When celestine (strontium sulfate) (space group Pnma) is calculated with r²SCAN, the net magnetic moment per formula unit is 0.00 μB.
When the barium indium tin arsenide BaIn₂Sn₂As₂ (space group R-3m) is calculated with r²SCAN+rVV10, the net magnetic moment per formula unit is 0.00 μB.
When Li3PdAl (space group R3m) is calculated with r²SCAN, the net magnetic moment per formula unit is 0.00 μB.
We ran r²SCAN+U on NaGaCr2O4 (space group R3m) (remark: the magnetic order is undecided) and found that its net magnetic moment per formula unit is 0.00 μB.
When the barium tungsten oxide BaW₄O₁₂ (space group Im-3m) is calculated with r²SCAN+U, the net magnetic moment per formula unit is 0.39 μB.
We ran r²SCAN on Cu3ScS3 (space group R-3) and found that its net magnetic moment per formula unit is 0.00 μB.
When iron diantimonide (space group I4/mcm) is calculated with PBEsol+SOC, the net magnetic moment per formula unit is 2.30 μB.
We ran r²SCAN+rVV10 on the thallium neptunium telluride Tl₂NpTe₃ (space group C2/m) and found that its net magnetic moment per formula unit is 0.00 μB.